Simulation summary

compound  space group  method  remark  result
C3Sn  P-4m2  DFT-PBE  -  cell volume 41.62 Å³; number of formula units Z 1
monoclinic AsPS4Sc6  No. 12  DFT (r2SCAN)  -  cell volume 440.6 Å³; number of atoms in the cell 24
tetragonal FePd7  No. 139  EAM (force field)  -  cell volume 229.8 Å³; number of formula units Z 2
tetragonal AsLaPPd2  No. 107  DFT (r2SCAN)  -  cell volume (10 atoms) 186.4 Å³
hexagonal tungsten trioxide  No. 191  PET-MAD-S 1.6 (machine-learned potential)  -  cell volume (Z = 3) 178.9 Å³; volume per atom 14.91 Å³
rhombohedral BiLi2Rb  No. 166  PET-MAD-S 1.6 (machine-learned potential)  -  cell volume (hexagonal axes) 384.6 Å³; number of formula units Z 3
cubic CeP12Ru4  No. 204  r²SCAN-L  -  cell volume (Z = 2) 530.1 Å³; volume per atom 15.59 Å³
SnSTe  I212121  DFT (LDA)  doubtful: it relaxed to a cell whose proportions differ from the given one's by over 8%  cell volume (12 atoms) 364.5 Å³
zircon-type yttrium chromate(V)  -  DFT (r2SCAN)  -  cell volume 316.1 Å³; number of atoms in the cell 24
orthorhombic Co2RuSi6  No. 71  MACE-MPA-0 (machine-learned potential)  doubtful: it relaxed to a cell whose proportions differ from the given one's by over 8%  cell volume 244.5 Å³; number of atoms in the cell 18
cubic Ag6CaO8  No. 225  DFT (r2SCAN)  -  cell volume (Z = 4) 973.8 Å³
rhombohedral MgO3Pd  No. 148  DFT (r2SCAN)  -  cell volume (hexagonal axes) 315.0 Å³; number of atoms in the cell 30
RbK3Na4S4  I4mm  DFT (r2SCAN)  -  cell volume 631.6 Å³; number of formula units Z 2
LiZnGe  P-6m2  r²SCAN+rVV10  -  cell volume (Z = 3) 143.0 Å³
cubic NbRu4Sc  No. 216  PET-OMat-S (machine-learned potential)  -  cell volume 384.3 Å³; number of formula units Z 4
orthorhombic ordered Na0.5Li0.5CuBr2  No. 23  DFT-PBEsol  doubtful: it relaxed to a cell whose proportions differ from the given one's by over 8%  cell volume 394.3 Å³; number of atoms in the cell 16; volume per atom 24.64 Å³
orthorhombic gallium antimonate  No. 65  DFT (r2SCAN)  -  cell volume (Z = 2) 129.2 Å³
Ir3NiSi8  R-3m  PET-OMat-S (machine-learned potential)  -  cell volume (hexagonal axes) 542.9 Å³; number of formula units Z 3
MgPt3O8  R-3m  DFT (LDA)  -  cell volume (hexagonal axes, 36 atoms) 407.7 Å³
Zr3AlC  Pm-3m  PET-MAD-S 1.6 (machine-learned potential)  -  cell volume (Z = 1) 92.53 Å³
tetragonal FePd3  No. 123  DFT (r2SCAN)  -  cell volume 57.36 Å³; number of formula units Z 1; volume per atom 14.34 Å³
rhombohedral C8O15S  No. 146  r²SCAN+rVV10  -  cell volume (hexagonal axes) 1062 Å³; number of formula units Z 3; volume per atom 14.75 Å³
trigonal Mg2N2Sr  No. 164  DFT-PBEsol  -  cell volume (5 atoms) 71.04 Å³; volume per atom 14.21 Å³
hexagonal N3SiTi4  No. 194  DFT (r2SCAN)  -  cell volume (16 atoms) 174.2 Å³; volume per atom 10.89 Å³
cubic AgBa4  No. 221  DFT-PBEsol  -  cell volume 272.9 Å³; number of atoms in the cell 5
monoclinic CaCu2SSiTe3  No. 7  DFT (r2SCAN)  -  cell volume (Z = 2) 426.4 Å³
hexagonal Ca3Mg6Si3Sn2  No. 176  DFT (r2SCAN)  -  cell volume 655.2 Å³; number of atoms in the cell 28; volume per atom 23.40 Å³
orthorhombic AgAsH2InPSr2  No. 53  DFT (r2SCAN)  -  cell volume 642.6 Å³; number of formula units Z 4
orthorhombic GaIn4N5  No. 71  r²SCAN+D3(BJ)-ATM  -  cell volume 238.3 Å³; number of formula units Z 2
Mo2PtSe6  C2/m  r²SCAN+rVV10  -  cell volume 395.5 Å³; number of formula units Z 2
rhombohedral ordered Mg0.4Zn0.6Se0.6Te0.4  No. 160  DFT (r2SCAN)  -  cell volume (hexagonal axes) 797.0 Å³; number of atoms in the cell 30
monoclinic Ga2MoNiO6  No. 15  r²SCAN+U  -  cell volume (40 atoms) 448.8 Å³